First-principles data

At the MACE-MPA-0 (machine-learned potential) level, orthorhombic V3B4 (Immm) shows a volume of the conventional unit cell of 120.6 Å³, a number of formula units Z of 2 and a volume per atom of 8.612 Å³.
At the rev-vdW-DF2 level, rhombohedral Sb4Te3 (R-3m) shows a volume of the conventional unit cell (hexagonal axes) of 679.1 Å³ and a number of atoms in the cell of 21.
According to r2SCAN+rVV10, tetragonal K2MgH4 (I4/mmm) has a volume of the conventional unit cell of 214.1 Å³, a number of atoms in the cell of 14 and a volume per atom of 15.29 Å³.
At the DFT-HSE06 level, triclinic Ca2Se3 (P-1) shows a volume of the conventional unit cell of 132.7 Å³, a number of atoms in the cell of 5 and a volume per atom of 26.55 Å³.